Calculated properties

2D heterostructure Mo0.75W0.25Te2/WSSe by r2SCAN+rVV10 with HSE06 band edges => conduction-band offset (top layer minus the bottom layer) -0.361 eV
2D heterostructure antimonene/Mo0.75W0.25Te2 by r2SCAN+rVV10 with HSE06 band edges => conduction-band offset (top layer minus the bottom layer) 0.261 eV
TiNBr on SnS by r2SCAN+rVV10 with HSE06 band edges (remark: unreliable, as it has next to no gap) => conduction-band offset (top layer minus the bottom layer) -1.615 eV
CaFI on arsenene by r2SCAN+rVV10 with HSE06 band edges => conduction-band offset (top layer minus the bottom layer) 1.73 eV
2D heterostructure PbBi2Te4/HfNBr by r2SCAN+rVV10 with HSE06 band edges => conduction-band offset (top layer minus the bottom layer) -0.919 eV
2D heterostructure PtTeS/MoTe2 by r2SCAN+rVV10 with HSE06 band edges (remark: unreliable, as it has next to no gap) => conduction-band offset (top layer minus the bottom layer) -1.161 eV
2D heterostructure HgI2/GaS by r2SCAN+rVV10 with HSE06 band edges => conduction-band offset (top layer minus the bottom layer) -0.401 eV
2D heterostructure In2Se3-oct/MoS2 by r2SCAN+rVV10 with HSE06 band edges => conduction-band offset (top layer minus the bottom layer) -1.136 eV
2D heterostructure MoTe2/SnSe by r2SCAN+rVV10 with HSE06 band edges => conduction-band offset (top layer minus the bottom layer) -0.501 eV
2D heterostructure Ca(OH)2/Cu2WS4 by r2SCAN+rVV10 with HSE06 band edges => conduction-band offset (top layer minus the bottom layer) 2.87 eV
2D heterostructure WTe2/PtS2 by r2SCAN+rVV10 with HSE06 band edges => conduction-band offset (top layer minus the bottom layer) 0.536 eV
2D heterostructure MgI2/antimonene by r2SCAN+rVV10 with HSE06 band edges => conduction-band offset (top layer minus the bottom layer) 0.883 eV